r²SCAN run on BBi3O6 (space group Pnma) finished: average volume of bismuth atoms by Bader partitioning = 19.7 Å³, average volume of boron atoms by Bader partitioning = 1.3 Å³, average volume of oxygen atoms by Bader partitioning = 14.6 Å³
r²SCAN run on CsGa3 (space group I-4m2) finished: average volume of cesium atoms by Bader partitioning = 33.4 Å³, average volume of gallium atoms by Bader partitioning = 23.6 Å³
r2SCAN+rVV10 run on As2Ba6Br3Rh (space group C2/m) finished: average volume of barium atoms by Bader partitioning = 29.9 Å³, average volume of rhodium atoms by Bader partitioning = 39.0 Å³, average volume of arsenic atoms by Bader partitioning = 45.5 Å³, average volume of bromine atoms by Bader partitioning = 43.6 Å³
r²SCAN run on Ti8MnGa2 (space group Immm) finished: average volume of titanium atoms by Bader partitioning = 13.5 Å³, average volume of manganese atoms by Bader partitioning = 22.0 Å³, average volume of gallium atoms by Bader partitioning = 24.2 Å³
r²SCAN run on Au2La5Pd (space group Pbam) finished: average volume of lanthanum atoms by Bader partitioning = 27.2 Å³, average volume of palladium atoms by Bader partitioning = 31.8 Å³, average volume of gold atoms by Bader partitioning = 37.2 Å³
r2SCAN+rVV10 run on BBiS4Sr (space group C2/m) finished: average volume of strontium atoms by Bader partitioning = 19.4 Å³, average volume of bismuth atoms by Bader partitioning = 23.2 Å³, average volume of boron atoms by Bader partitioning = 3.8 Å³, average volume of sulfur atoms by Bader partitioning = 28.7 Å³
r2SCAN+U+rVV10 run on I4KMnRb (space group P21/m) finished: average volume of rubidium atoms by Bader partitioning = 30.7 Å³, average volume of potassium atoms by Bader partitioning = 23.3 Å³, average volume of manganese atoms by Bader partitioning = 16.1 Å³, average volume of iodine atoms by Bader partitioning = 56.6 Å³
r²SCAN run on Hf2WB6 (space group P6/mmm) finished: average volume of hafnium atoms by Bader partitioning = 11.1 Å³, average volume of tungsten atoms by Bader partitioning = 13.2 Å³, average volume of boron atoms by Bader partitioning = 8.3 Å³
r²SCAN run on O13Se3Sr2V2 (space group P21/c) finished: average volume of strontium atoms by Bader partitioning = 17.0 Å³, average volume of vanadium atoms by Bader partitioning = 6.9 Å³, average volume of selenium atoms by Bader partitioning = 16.0 Å³, average volume of oxygen atoms by Bader partitioning = 15.5 Å³
r2SCAN+rVV10 run on K3Pu2SbTe6 (space group C2/m) finished: average volume of potassium atoms by Bader partitioning = 22.6 Å³, average volume of plutonium atoms by Bader partitioning = 23.7 Å³, average volume of antimony atoms by Bader partitioning = 25.3 Å³, average volume of tellurium atoms by Bader partitioning = 49.0 Å³
r²SCAN run on CuOSY (space group P4/nmm) finished: average volume of yttrium atoms by Bader partitioning = 13.2 Å³, average volume of copper atoms by Bader partitioning = 12.4 Å³, average volume of oxygen atoms by Bader partitioning = 12.3 Å³, average volume of sulfur atoms by Bader partitioning = 22.7 Å³
r2SCAN+rVV10 run on BrCaI2K (space group P21/m) finished: average volume of potassium atoms by Bader partitioning = 22.7 Å³, average volume of calcium atoms by Bader partitioning = 14.6 Å³, average volume of iodine atoms by Bader partitioning = 52.9 Å³, average volume of bromine atoms by Bader partitioning = 45.2 Å³
r2SCAN+U run on O7Sc3W (space group C2221) finished: average volume of scandium atoms by Bader partitioning = 8.7 Å³, average volume of tungsten atoms by Bader partitioning = 9.8 Å³, average volume of oxygen atoms by Bader partitioning = 12.9 Å³
r²SCAN run on AlAu2Mg (space group P4/mmm) finished: average volume of magnesium atoms by Bader partitioning = 5.3 Å³, average volume of gold atoms by Bader partitioning = 26.4 Å³, average volume of aluminum atoms by Bader partitioning = 8.3 Å³
r²SCAN run on CuGa3La2Pt4 (space group P-4m2) finished: average volume of lanthanum atoms by Bader partitioning = 20.8 Å³, average volume of platinum atoms by Bader partitioning = 23.5 Å³, average volume of copper atoms by Bader partitioning = 13.7 Å³, average volume of gallium atoms by Bader partitioning = 14.0 Å³
r²SCAN run on InScZn2 (space group P4/mmm) finished: average volume of scandium atoms by Bader partitioning = 11.9 Å³, average volume of zinc atoms by Bader partitioning = 18.9 Å³, average volume of indium atoms by Bader partitioning = 23.4 Å³
r²SCAN run on Th2Co7 (space group P63/mmc) finished: average volume of thorium atoms by Bader partitioning = 20.4 Å³, average volume of cobalt atoms by Bader partitioning = 13.1 Å³
r²SCAN run on Ba3TmRu2O9 (space group P63/mmc) finished: average volume of barium atoms by Bader partitioning = 22.5 Å³, average volume of thulium atoms by Bader partitioning = 11.6 Å³, average volume of ruthenium atoms by Bader partitioning = 9.9 Å³, average volume of oxygen atoms by Bader partitioning = 12.9 Å³
r2SCAN+rVV10 run on AsFrSn (space group P63mc) finished: average volume of francium atoms by Bader partitioning = 41.5 Å³, average volume of tin atoms by Bader partitioning = 34.4 Å³, average volume of arsenic atoms by Bader partitioning = 33.1 Å³
r2SCAN+rVV10 run on MnRb2Te2 (space group Ibam) finished: average volume of rubidium atoms by Bader partitioning = 31.3 Å³, average volume of manganese atoms by Bader partitioning = 15.9 Å³, average volume of tellurium atoms by Bader partitioning = 57.0 Å³
r2SCAN+rVV10 run on Br4I2PtRb2 (space group I4/mmm) finished: average volume of rubidium atoms by Bader partitioning = 28.7 Å³, average volume of platinum atoms by Bader partitioning = 16.8 Å³, average volume of iodine atoms by Bader partitioning = 43.1 Å³, average volume of bromine atoms by Bader partitioning = 35.7 Å³
r²SCAN run on AlGeW (space group P3212) finished: average volume of tungsten atoms by Bader partitioning = 20.9 Å³, average volume of aluminum atoms by Bader partitioning = 6.4 Å³, average volume of germanium atoms by Bader partitioning = 17.4 Å³
r2SCAN+rVV10 run on Cl2N2S3 (space group P21) finished: average volume of nitrogen atoms by Bader partitioning = 16.2 Å³, average volume of sulfur atoms by Bader partitioning = 17.4 Å³, average volume of chlorine atoms by Bader partitioning = 29.9 Å³
r2SCAN+U run on CaMnO8S2 (space group C2/m) finished: average volume of calcium atoms by Bader partitioning = 12.4 Å³, average volume of manganese atoms by Bader partitioning = 10.1 Å³, average volume of sulfur atoms by Bader partitioning = 3.5 Å³, average volume of oxygen atoms by Bader partitioning = 15.5 Å³
r2SCAN+rVV10 run on C3H3N3O2 (space group P21/c) finished: average volume of carbon atoms by Bader partitioning = 8.4 Å³, average volume of hydrogen atoms by Bader partitioning = 3.9 Å³, average volume of oxygen atoms by Bader partitioning = 15.9 Å³, average volume of nitrogen atoms by Bader partitioning = 11.6 Å³
r2SCAN+rVV10 run on HgMnTe2 (space group R3m) finished: average volume of mercury atoms by Bader partitioning = 31.2 Å³, average volume of manganese atoms by Bader partitioning = 12.3 Å³, average volume of tellurium atoms by Bader partitioning = 32.1 Å³
r2SCAN+rVV10 run on C10H8N6Se2Zn (space group Cmce) finished: average volume of zinc atoms by Bader partitioning = 9.5 Å³, average volume of carbon atoms by Bader partitioning = 9.9 Å³, average volume of nitrogen atoms by Bader partitioning = 15.4 Å³, average volume of hydrogen atoms by Bader partitioning = 5.8 Å³, average volume of selenium atoms by Bader partitioning = 37.9 Å³
r2SCAN+U run on B4CoO7 (space group Cmcm) finished: average volume of cobalt atoms by Bader partitioning = 9.6 Å³, average volume of boron atoms by Bader partitioning = 1.2 Å³, average volume of oxygen atoms by Bader partitioning = 10.9 Å³
r²SCAN run on Al2Ca6In (space group Immm) finished: average volume of calcium atoms by Bader partitioning = 19.6 Å³, average volume of indium atoms by Bader partitioning = 67.9 Å³, average volume of aluminum atoms by Bader partitioning = 52.7 Å³
r²SCAN run on MnNa4S8Sn3 (space group R-3m) finished: average volume of sodium atoms by Bader partitioning = 9.3 Å³, average volume of manganese atoms by Bader partitioning = 11.7 Å³, average volume of tin atoms by Bader partitioning = 16.5 Å³, average volume of sulfur atoms by Bader partitioning = 29.8 Å³
r²SCAN run on Al2CrFeIr2Ti2 (space group P-4m2) finished: average volume of titanium atoms by Bader partitioning = 9.1 Å³, average volume of chromium atoms by Bader partitioning = 12.9 Å³, average volume of iron atoms by Bader partitioning = 14.1 Å³, average volume of iridium atoms by Bader partitioning = 26.8 Å³, average volume of aluminum atoms by Bader partitioning = 6.1 Å³
r2SCAN+U+rVV10 run on CdCl6TlV (space group C2/c) finished: average volume of thallium atoms by Bader partitioning = 32.2 Å³, average volume of cadmium atoms by Bader partitioning = 15.9 Å³, average volume of vanadium atoms by Bader partitioning = 9.4 Å³, average volume of chlorine atoms by Bader partitioning = 31.1 Å³